orthorhombic Ta2CuSi [Amm2] / r2SCAN meta-GGA / interband ε_2 at 3 eV 14 / interband ε_2 at 5 eV 12